Calculated properties

Within r2SCAN+rVV10, ZrRu(100) [Pm-3m]/TiS3(001) [P21/m] is found to have a shortest nearest-neighbor distance across the interface of 2.46 Å and an interface dipole potential step ΔV of -0.75 eV.
K2CaMgF6 [Fm-3m] was studied in GGA-PBEsol, where its compression modulus equals 62 GPa.